Simulation summary

Formula, Symmetry, System, Method, Remark, Result
AgMg2InTe4, I-42m, In_Mg, r²SCAN+rVV10 with HSE06 band edges, -, number of unpaired electrons per defect of charge +1 0.00; number of unpaired electrons per defect of charge 0 1; number of unpaired electrons per defect of charge -1 0.00
monazite-type BiPO4, P21/c, -, DFT-r2SCAN, -, frequency of the highest phonon mode 1154 cm-1; highest longitudinal-optic mode frequency at the Brillouin zone centre 1154 cm-1; ⟨ω_ph⟩ 442 cm-1; first-moment Debye temperature 848 K; largest phonon band gap 277 cm-1; vibrational energy at 0 K 82.2 meV/atom
TiMnIrSn (1 1 0) surface, F-43m, film thickness 4.4 Å, DFT-r2SCAN, doubtful, E_vac − E_F 4.4 eV
P6_3/mmc Hf2S(0001)/I-42d CuPN2(100) junction, -, -, r²SCAN+rVV10, this method failed a lab check: work of separation, work per unit area to separate the interface into two free surfaces 4.49 J m-2
CuPt2RhO6, Cmmm, -, DFT-r2SCAN, -, net spin moment 0.2 μB/atom
NbCoGa, P-62m, -, DFT-r2SCAN, -, CIELAB lightness L* 81; a* 0.00; b* 0.00; chroma C* 0.00
C11H15NO7S2V, P-1, -, r²SCAN+rVV10, -, saturation magnetization 0.032 T
I4_1md TaP(001)/Fm-3m TaN(100) junction, -, -, r²SCAN+rVV10, -, d_min (film–substrate) 2.07 Å